Within PBEsol+U+SOC, orthorhombic Ca$_{2}$VO$_{3}$ (space group Immm) ([010] axis strained uniaxially by -1.6%) is found to have a largest spin moment on one atom of 2.570 μB and a largest orbital moment on one atom, in size of 0.038 μB.